Computed values

AlVO3 in No. 161 / r²SCAN+U / unit cell volume (hexagonal axes, Z = 6): 279.9 Å³
La4Ge3 in No. 220 / r2SCAN meta-GGA / unit cell volume (Z = 4): 828.8 Å³
Na3SrTaO5 in No. 2 / r2SCAN meta-GGA / unit cell volume: 267.6 Å³ / number of formula units Z: 2 / volume per atom: 13.38 Å³
Ti6Mn3Al2Tl in No. 65 / HISS+SOC / unit cell volume: 357.1 Å³ / number of atoms in the cell: 24 / volume per atom: 14.88 Å³
Cs2Hg3Po4 in No. 21 / r²SCAN+rVV10 / unit cell volume (18 atoms): 711.5 Å³ / volume per atom: 39.53 Å³
AgMgInSe3 in No. 20 / r²SCAN+rVV10 / unit cell volume: 648.5 Å³ / number of atoms in the cell: 24
BaPtInSn2 in No. 44 / HSE06 hybrid DFT / unit cell volume: 269.6 Å³ / number of atoms in the cell: 10
Cs2TlBr3 in No. 12 / DFT (PBE) / unit cell volume: 1109 Å³ / number of formula units Z: 4 / volume per atom: 46.22 Å³
CdHgSe2 in Pmn21 / DFT (PBEsol) / unit cell volume: 229.2 Å³ / number of formula units Z: 2
ZrTiGe2Si2 in No. 12 / r2SCAN meta-GGA / unit cell volume (12 atoms): 195.1 Å³ / volume per atom: 16.26 Å³
LaZrBi in P4/nmm / PET-MAD-S 1.6 (machine-learned potential) / unit cell volume: 175.5 Å³ / number of formula units Z: 2
InPbAl4 in No. 10 / DFT-LDA / unit cell volume: 120.8 Å³ / number of formula units Z: 1 / volume per atom: 20.14 Å³